Simulation summary

K2Zn3O4 (C2/c, monoclinic) was studied in r2SCAN meta-GGA, where its mean electron mass equals 0.34 m_e. ScPS2Se2 (C2, monoclinic) was studied in WC, where its mean electron mass equals 0.81 m_e. SnGeS4 (P-42c) (on the lattice of SnGeSe4) was studied in TASK, where its mean electron mass equals 0.42 m_e. Within r2SCAN meta-GGA, PbMgF6 (R-3, rhombohedral) is found to have a mean electron mass of 0.88 m_e. Within r²SCAN+U, MnGeTeO6 (P-31c, trigonal) is found to have a mean electron mass of 0.38 m_e. Within r2SCAN meta-GGA, CmCO (C2/m) is found to have a mean electron mass of 1.10 m_e. FrCdCmSe3 (Cmcm, orthorhombic) was studied in r²SCAN+rVV10, where its mean electron mass equals 0.30 m_e. Within r2SCAN meta-GGA, Fr3ThF7 (Cm) is found to have a mean electron mass of 0.51 m_e. Within rVV10, C15H15N3O2 (P-1, triclinic) (at p = 4 GPa) is found to have a mean electron mass of 1.85 m_e. BSeF (P3m1) was studied in r²SCAN+rVV10, where its mean electron mass equals 0.38 m_e. InF (Fm-3m, cubic) was studied in SCAN, where its mean electron mass equals 0.19 m_e. CsKInBi (R3m) (at 1.5 GPa) was studied in HSE06 hybrid DFT, where its mean electron mass equals 0.38 m_e. Within r2SCAN meta-GGA, NaBiWTeO8 (I-4, tetragonal) is found to have a mean electron mass of 2.60 m_e. Ga5N3O3 (Pmm2, orthorhombic) was studied in HSE06 hybrid DFT, where its mean electron mass equals 0.26 m_e. C10H10Br2N2 (P-1, triclinic) (at p = 1 GPa) was studied in HISS, where its mean electron mass equals 1.66 m_e. Within r2SCAN meta-GGA, KCuSc2S4 (Cmcm, orthorhombic) is found to have a mean electron mass of 0.97 m_e. Be3ZnTe3S (Imm2, orthorhombic) (ordered Cm structure with 42% unlike-atom pairs) was studied in GLLB-SC, where its mean electron mass equals 0.27 m_e. Within r²SCAN+rVV10, Cu3Ga3Te4Se2 (C2, monoclinic) is found to have a mean electron mass of 0.09 m_e. Within SOGGA, FrBiF6 (R-3, rhombohedral) is found to have a mean electron mass of 1.01 m_e. Within r2SCAN meta-GGA, Sr3Mn2N4 (Pnna, orthorhombic) is found to have a mean electron mass of 4.50 m_e. RbCrP2S7 (C2, monoclinic) was studied in r2SCAN meta-GGA, where its mean electron mass equals 4.60 m_e. Within PBEsol+D3(BJ), AlB2P2As (I-4m2, tetragonal) (remark: doubtful) is found to have a mean electron mass of 0.38 m_e. Within r2SCAN meta-GGA, Na2UN3 (C2/m, monoclinic) is found to have a mean electron mass of 2.50 m_e. BaSnB12 (Fm-3m, cubic) was studied in r2SCAN meta-GGA, where its mean electron mass equals 0.30 m_e.